DFT results

[HSE06] KCoF3 (P4/mmm, #123), +1.5% [001] uniaxial strain: net magnetic moment = 0.00 μB/atom
[LDA] Y2AsBr2 (R-3m, #166): net magnetic moment = 0.00 μB/atom
[r2SCAN] CaLaY14 (Amm2, #38): net magnetic moment = 0.07 μB/atom
[r2SCAN] BaEu2ZnO5 (Pnma, #62): net magnetic moment = 1.33 μB/atom
[r2SCAN] Nb2Co3Al (P63/mmc, #194): net magnetic moment = 1.09 μB/atom
[r2SCAN] La2NiZn (P21/m, #11): net magnetic moment = 0.00 μB/atom
[r2SCAN] ZnBe2Si3N6 (Cm): net magnetic moment = 0.00 μB/atom
[r2SCAN] Cs2RbFe2GaO6 (P21, #4): net magnetic moment = 0.00 μB/atom
[r2SCAN] W3In (Pm-3n, #223): net magnetic moment = 0.00 μB/atom
[PBE0] Pb2(VO)3(SeO3)5 (Pnma, #62) (remark: in its own antiferromagnetic order): net magnetic moment = 0.00 μB/atom
[r2SCAN] MoMnCo2 (Fm-3m, #225): net magnetic moment = 1.69 μB/atom
[r2SCAN] K2NaNbF6 (I4/m) (remark: the magnetic order is undecided): net magnetic moment = 0.20 μB/atom
[LDA] MnPd2 (Fmmm): net magnetic moment = 0.00 μB/atom
[r2SCAN+U] Mo5O14 (P2/m, #10): net magnetic moment = 0.00 μB/atom
[r2SCAN] KSbO3-type La3Ir3O11: net magnetic moment = 0.03 μB/atom
[r2SCAN] EuZnSbF (P4/nmm, #129): net magnetic moment = 0.00 μB/atom
[r2SCAN+rVV10] TlTaCl6 (C2/c, #15): net magnetic moment = 0.00 μB/atom
[r2SCAN] MnGeN2 (P63/mmc, #194): net magnetic moment = 0.71 μB/atom
[r2SCAN+U] YCu3O6 (C2/c): net magnetic moment = 0.00 μB/atom
[r2SCAN] Ta2Fe6B (I4/mmm, #139): net magnetic moment = 0.00 μB/atom
[r2SCAN] YRuO3 (Pnma, #62): net magnetic moment = 0.00 μB/atom
[r2SCAN+U] Ag3CoF6 (P21/c, #14): net magnetic moment = 0.00 μB/atom
[r2SCAN] Fe2Ir (Cmcm, #63): net magnetic moment = 2.34 μB/atom
[r2SCAN] CoIrSb2 (P-3m1): net magnetic moment = 0.00 μB/atom